Within r2SCAN+SOC, Ge2TeSe (space group Pmc21) (remark: The undoped crystal's own electrons and holes change the coefficient by 10 μV/K or more up to 10¹⁹ per cm³ at 600 K and up to 10²⁰ at 900 K, and the second set's often at heavier doping and lower temperature too. Those values hang on the gap, and on giving electrons and holes the same relaxation time. r2SCAN usually makes a gap too narrow. HSE06 gives these bands a gap of 0.36 eV) is found to have a undoped Seebeck coefficient (a, 300 K) of 120 μV/K, a undoped Seebeck coefficient (a, 600 K) of 92 μV/K, a undoped Seebeck coefficient (a, 900 K) of 83 μV/K, a undoped Seebeck coefficient (b, 300 K) of 74 μV/K, a undoped Seebeck coefficient (b, 600 K) of 71 μV/K and a undoped Seebeck coefficient (b, 900 K) of 60 μV/K. Within HSE06+SOC, Hg<sub>3</sub>O<sub>2</sub>Cl<sub>2</sub> (space group P2<sub>1</sub>/c, No. 14) is found to have a undoped Seebeck coefficient (900 K) of -598 μV/K. HgSnSe (space group P3m1) was studied in r2SCAN+SOC (remark: The undoped crystal's own electrons and holes change the coefficient by 10 μV/K or more up to 10²⁰ per cm³ at 300 K, up to 10²¹ at 600 K and up to 10²¹ at 900 K, and the second set's often at heavier doping and lower temperature too. Those values, of which some even have their sign reversed, hang on the overlap, and on giving electrons and holes the same relaxation time. r2SCAN can close a real gap. HSE06 gives these bands no gap), where its undoped Seebeck coefficient (a, 300 K) equals 2 μV/K, its undoped Seebeck coefficient (a, 600 K) equals 3 μV/K, its undoped Seebeck coefficient (a, 900 K) equals 1 μV/K, its undoped Seebeck coefficient (c, 300 K) equals -37 μV/K, its undoped Seebeck coefficient (c, 600 K) equals -68 μV/K and its undoped Seebeck coefficient (c, 900 K) equals -86 μV/K. Within r2SCAN+SOC, Ba<sub>5</sub>ZrN<sub>4</sub>F<sub>2</sub> (space group Amm2, No. 38) (remark: The undoped crystal's own electrons and holes change the coefficient by 10 μV/K or more up to 10¹⁸ per cm³ at 900 K, and the second set's often at heavier doping and lower temperature too. Those values hang on the gap, and on giving electrons and holes the same relaxation time. r2SCAN usually makes a gap too narrow. HSE06 gives these bands a gap of 1.81 eV) is found to have a undoped Seebeck coefficient (900 K) of -326 μV/K. AgVOF<sub>4</sub> (space group P2<sub>1</sub>/c, No. 14) was studied in r2SCAN+SOC (remark: The holes are so heavy that they may hop rather than move in bands, which the calculation assumes), where its undoped Seebeck coefficient (900 K) equals 752 μV/K. Within r2SCAN+SOC, CaBiO<sub>3</sub> (space group P2<sub>1</sub>/c, No. 14) (remark: The undoped crystal's own electrons and holes change the coefficient by 10 μV/K or more up to 10¹⁹ per cm³ at 900 K, and the second set's often at heavier doping and lower temperature too. Those values hang on the gap, and on giving electrons and holes the same relaxation time. r2SCAN usually makes a gap too narrow. HSE06 gives these bands a gap of 1.44 eV) is found to have a undoped Seebeck coefficient (best conducting, 900 K) of -47 μV/K, a undoped Seebeck coefficient (second, 600 K) of -283 μV/K, a undoped Seebeck coefficient (second, 900 K) of -254 μV/K, a undoped Seebeck coefficient (third, 600 K) of -798 μV/K and a undoped Seebeck coefficient (third, 900 K) of -514 μV/K. Ag<sub>2</sub>HgSiO<sub>4</sub> (space group Fmm2, No. 42) was studied in r2SCAN+SOC (remark: The undoped crystal's own electrons and holes change the coefficient by 10 μV/K or more up to 10²⁰ per cm³ at 300 K, up to 10²¹ at 600 K and up to 10²¹ at 900 K, and the second set's often at heavier doping and lower temperature too. Those values, of which some even have their sign reversed, hang on the gap, and on giving electrons and holes the same relaxation time. r2SCAN usually makes a gap too narrow. HSE06 gives these bands a gap of 1.09 eV), where its undoped Seebeck coefficient (c, 300 K) equals -98 μV/K, its undoped Seebeck coefficient (c, 600 K) equals -108 μV/K and its undoped Seebeck coefficient (c, 900 K) equals -114 μV/K. Within r2SCAN+SOC, Cu<sub>2</sub>CdGeSe<sub>2</sub>S<sub>2</sub> (space group C2, No. 5) (remark: The undoped crystal's own electrons and holes change the coefficient by 10 μV/K or more up to 10¹⁸ per cm³ at 600 K and up to 10¹⁹ at 900 K, and the second set's often at heavier doping and lower temperature too. Those values, of which some even have their sign reversed, hang on the gap, and on giving electrons and holes the same relaxation time. r2SCAN usually makes a gap too narrow. HSE06 gives these bands a gap of 1.18 eV) is found to have a undoped Seebeck coefficient (best conducting, 300 K) of -503 μV/K, a undoped Seebeck coefficient (best conducting, 600 K) of -251 μV/K, a undoped Seebeck coefficient (best conducting, 900 K) of -169 μV/K, a undoped Seebeck coefficient (second, 300 K) of -529 μV/K, a undoped Seebeck coefficient (second, 600 K) of -239 μV/K and a undoped Seebeck coefficient (second, 900 K) of -148 μV/K. Within HSE06+SOC, GeSb<sub>2</sub>Te<sub>4</sub> (space group R3m, No. 160) is found to have a undoped Seebeck coefficient (300 K) of 15 μV/K, a undoped Seebeck coefficient (600 K) of 19 μV/K and a undoped Seebeck coefficient (900 K) of 16 μV/K. TmBi2O4Br (space group P4/mmm) was studied in r2SCAN+SOC, where its undoped Seebeck coefficient (900 K) equals -544 μV/K. LaYCu<sub>2</sub>O<sub>2</sub>Te<sub>2</sub> (space group P4mm, No. 99) was studied in r2SCAN+SOC, where its undoped Seebeck coefficient (900 K) equals 90 μV/K. Rh2O3 (space group Pbcn) was studied in r2SCAN+SOC (remark: The undoped crystal's own electrons and holes change the coefficient by 10 μV/K or more up to 10¹⁸ per cm³ at 600 K and up to 10¹⁹ at 900 K, and the second set's often at heavier doping and lower temperature too. Those values, of which some even have their sign reversed, hang on the gap, and on giving electrons and holes the same relaxation time. r2SCAN usually makes a gap too narrow. HSE06 gives these bands a gap of 2.53 eV), where its undoped Seebeck coefficient (600 K) equals -452 μV/K and its undoped Seebeck coefficient (900 K) equals -348 μV/K. Within r2SCAN+SOC, Bi<sub>3</sub>O<sub>5</sub> (space group P-1, No. 2) (remark: The undoped crystal's own electrons and holes change the coefficient by 10 μV/K or more up to 10¹⁸ per cm³ at 900 K, and the second set's often at heavier doping and lower temperature too. Those values hang on the gap, and on giving electrons and holes the same relaxation time. r2SCAN usually makes a gap too narrow. HSE06 gives these bands a gap of 2.10 eV) is found to have a undoped Seebeck coefficient (best conducting, 900 K) of -519 μV/K, a undoped Seebeck coefficient (second, 900 K) of 65 μV/K and a undoped Seebeck coefficient (third, 900 K) of 71 μV/K. Ba4Te2SeS (space group P2/m) was studied in r2SCAN+SOC, where its undoped Seebeck coefficient (best conducting, 900 K) equals -436 μV/K, its undoped Seebeck coefficient (second, 900 K) equals -478 μV/K and its undoped Seebeck coefficient (third, 900 K) equals -687 μV/K. Within r2SCAN+SOC, Ga2Se5 (space group I4/m) is found to have a undoped Seebeck coefficient (a, 900 K) of -238 μV/K and a undoped Seebeck coefficient (c, 900 K) of -714 μV/K. Within HSE06+SOC, AgGaTeS (space group Cc, No. 9) is found to have a undoped Seebeck coefficient (900 K) of -638 μV/K. Within r2SCAN+SOC, BiAsSe<sub>3</sub> (space group P2<sub>1</sub>/m, No. 11) (remark: The undoped crystal's own electrons and holes change the coefficient by 10 μV/K or more up to 10¹⁸ per cm³ at 300 K, up to 10¹⁹ at 600 K and up to 10²⁰ at 900 K, and the second set's often at heavier doping and lower temperature too. Those values hang on the gap, and on giving electrons and holes the same relaxation time. r2SCAN usually makes a gap too narrow. HSE06 gives these bands a gap of 0.30 eV) is found to have a undoped Seebeck coefficient (300 K) of 31 μV/K and a undoped Seebeck coefficient (600 K) of 41 μV/K. Within r2SCAN+SOC, BaAu<sub>2</sub>SiS<sub>4</sub> (space group I222, No. 23) is found to have a undoped Seebeck coefficient (a, 600 K) of -744 μV/K, a undoped Seebeck coefficient (a, 900 K) of -515 μV/K, a undoped Seebeck coefficient (b, 600 K) of 146 μV/K, a undoped Seebeck coefficient (b, 900 K) of 117 μV/K, a undoped Seebeck coefficient (c, 600 K) of -65 μV/K and a undoped Seebeck coefficient (c, 900 K) of -64 μV/K. Na<sub>2</sub>S<sub>5</sub> (space group Pnma, No. 62) was studied in r2SCAN+SOC, where its undoped Seebeck coefficient (a, 900 K) equals -112 μV/K and its undoped Seebeck coefficient (c, 900 K) equals -398 μV/K. Within HSE06+SOC, Ga5P3Se3 (space group Pmm2) is found to have a undoped Seebeck coefficient (a, 900 K) of -246 μV/K, a undoped Seebeck coefficient (b, 900 K) of -1068 μV/K and a undoped Seebeck coefficient (c, 900 K) of -767 μV/K. Within r2SCAN+SOC, TlCu<sub>2</sub>TaS<sub>4</sub> (space group Ama2, No. 40) is found to have a undoped Seebeck coefficient (900 K) of 24 μV/K. ordered WSe<sub>0.5</sub>S<sub>1.5</sub> (space group P-6m2, No. 187) was studied in r2SCAN+SOC (remark: The undoped crystal's own electrons and holes change the coefficient by 10 μV/K or more up to 10¹⁸ per cm³ at 900 K, and the second set's often at heavier doping and lower temperature too. Those values hang on the gap, and on giving electrons and holes the same relaxation time. r2SCAN usually makes a gap too narrow. HSE06 gives these bands a gap of 1.14 eV), where its undoped Seebeck coefficient (a, 600 K) equals -208 μV/K and its undoped Seebeck coefficient (a, 900 K) equals -172 μV/K. Cd2Si2AsP3 (space group C2) was studied in r2SCAN+SOC, where its undoped Seebeck coefficient (900 K) equals -295 μV/K. Within r2SCAN+SOC, NaCl-type LuBi (remark: The undoped crystal's own electrons and holes change the coefficient by 10 μV/K or more up to 10²¹ per cm³ at 300 K, up to 10²¹ at 600 K and up to 10²¹ at 900 K, and the second set's often at heavier doping and lower temperature too. Those values, of which some even have their sign reversed, hang on the overlap, and on giving electrons and holes the same relaxation time. r2SCAN can close a real gap. HSE06 gives these bands no gap) is found to have a undoped Seebeck coefficient (300 K) of -6 μV/K, a undoped Seebeck coefficient (600 K) of -12 μV/K and a undoped Seebeck coefficient (900 K) of -18 μV/K.